First-principles data

MgZn3Se2Te2 in Cm by HSE06 -> calculated Eg 1.87 eV
ScAlCO in #166 by r2SCAN+rVV10 -> calculated Eg 0.61 eV
Pt3In in #166 by MS-PBEl -> calculated Eg 0.00 eV; vs experiment: Pt3In (Cu3Au type, Pm-3m): band gap = 0 eV (a metal, no gap)
Cs3ScNp2Se6 in C2/m by HSE06 -> calculated Eg 1.41 eV
LaCu3Si in #99 by LDA -> calculated Eg 0.00 eV
C15H13N3O2S in #2 by r2SCAN+rVV10 -> calculated Eg 1.71 eV
IrGa2 in #62 by r²SCAN -> calculated Eg 0.00 eV
Sc4PdCu2Ga in #166, (11-20) biaxial strain, ε = +1% by LDA (VWN) -> calculated Eg 0.00 eV
Ti4Ir2Co in #166 by HISS -> calculated Eg 0.00 eV
BaSr3Ni4Si4 in I4mm, +2.25% biaxial strain in the (100) plane, other dimensions held by r2SCAN+SOC -> calculated Eg 0.00 eV
BiSc6Te5 in #12 by r2SCAN+rVV10 -> calculated Eg 0.00 eV
K5UBr8 in #82 by r2SCAN+U -> calculated Eg 2.45 eV
Al2S3 in #167 by PBEsol -> calculated Eg 2.38 eV; vs experiment: Al2S3 (P61): band gap = 4.1 eV
Cu3AsSeS3 in #160 by HSE06 -> calculated Eg 0.00 eV
BaAgAs in P-6m2 by r2SCAN+rVV10 -> calculated Eg 0.00 eV
Ce2O3 in P-3m1 by PBEsol -> calculated Eg 0.00 eV; vs experiment: band gap = 2.4 eV
HfOI2 in #160, P = 1.5 GPa by PBE0 -> calculated Eg 2.48 eV
C11H11Cl2N3O3 in #2 by HSE06 -> calculated Eg 3.52 eV
LiH6I in #71 by HSE06 -> calculated Eg 5.84 eV
In5Ti2Cl12 in #12 by r2SCAN+U+rVV10 -> calculated Eg 0.23 eV
AuGaSn in #216 by HSE06 -> calculated Eg 0.00 eV
Sr3WO6 in P21/c by GW (G0W0 from r2SCAN) -> calculated Eg 5.14 eV
SrSe2 in #15 by r2SCAN+rVV10 -> calculated Eg 0.84 eV
ZnHCl in #14 by r2SCAN+rVV10 -> calculated Eg 4.18 eV